{"compound": "ordered Ge1.5Si2.5C3", "space_group": "Cm, no. 8", "system": "point defect V_{Ge}× (next to 3 C), 42 atoms per supercell, pure elements as reference", "method": "HSE06", "remark": "doubtful: it includes the strain energy of another functional's geometry", "ΔEf [eV]": 2.91}
{"compound": "titanium phosphide (Ti4P3)", "space_group": "I-43d, no. 220", "system": "point defect Se_{P}, substitution level 1/12", "method": "HSE06", "density of electronic states g(E) within roughly 0.4 eV on either side of the Fermi level [states/eV per atom]": 0.521}
{"compound": "KGeO6I", "space_group": "P312, no. 149", "system": "uniaxial strain ε = +1.2% along [1-100]", "method": "OFR2", "computed Eg [eV]": 2.70}
{"compound": "bismuth tungstate", "space_group": "Pca21, no. 29", "method": "r²SCAN", "n(Bi 6s) per atom summed over filled states": 1.8, "band center ε_6s − E_VBM of occupied Bi states [eV]": -7.89, "n(Bi 6p) per atom summed over filled states": 1.3, "band center ε_6p − E_VBM of occupied Bi states [eV]": -3.30, "n(W 5d) per atom summed over filled states": 3.1, "band center ε_5d − E_VBM of occupied W states [eV]": -4.51}
{"compound": "Mn-Al compound MnAl2", "space_group": "Fd-3m, no. 227", "method": "r²SCAN", "shortest Mn–Al bond length [Å]": 2.48}
{"compound": "bismuth indate", "space_group": "Pnma, no. 62", "method": "GW (G0W0 from r2SCAN)", "computed Eg [eV]": 3.87}
{"compound": "Ti-Ag compound TiAg3", "space_group": "P63/mmc, no. 194", "system": "ε_biax = -1% in the (0001) plane", "method": "HSE06", "remark": "doubtful", "V/N [Å3/atom]": 17.5}
{"compound": "potassium palladium phosphide (K2PdP2)", "space_group": "Cmcm, no. 63", "system": "electron carriers", "method": "HSE06 with spin–orbit coupling", "maximum PF/τ at 300 K [×10¹⁰ W/(m K² s)]": 29, "maximum PF/τ at 600 K [×10¹⁰ W/(m K² s)]": 53, "maximum PF/τ at 900 K [×10¹⁰ W/(m K² s)]": 68}